SevenNet-l3i5 (machine-learned potential) gives Ba2Ag2Al2Ga3Sn (C2) a unit-cell volume of 494.2 Å³, a number of formula units Z of 2 and a volume per atom of 24.71 Å³.

PET-OMat-S (machine-learned potential) predicts that Cr3Sn (P63/mmc) has a unit-cell volume of 113.3 Å³ and a number of formula units Z of 2.

r2SCAN predicts that Au3RbSe2 (P-3m1, no. 164) has a unit-cell volume of 178.2 Å³, a number of atoms in the cell of 6 and a volume per atom of 29.70 Å³.

MACE-MPA-0 (machine-learned potential) gives TiHf2S6 (Immm, no. 71) (remark: doubtful: it relaxed to a cell whose proportions differ from the given one's by over 8%) a unit-cell volume of 347.6 Å³, a number of atoms in the cell of 18 and a volume per atom of 19.31 Å³.

r2SCAN+rVV10 predicts that CuAg5Au6 (Immm, no. 71) has a unit-cell volume (Z = 2) of 398.7 Å³.

Stillinger-Weber (force field) predicts that zinc-blende ZnSe (F-43m) has a unit-cell volume of 182.2 Å³ and a number of formula units Z of 4.

PBE predicts that Mo2Ta (Fmmm, no. 69) has a unit-cell volume (12 atoms) of 198.2 Å³.

r2SCAN predicts that Sn7Co16Fe7LiP (R3m, no. 160) has a unit-cell volume (hexagonal axes) of 1239 Å³ and a number of formula units Z of 3.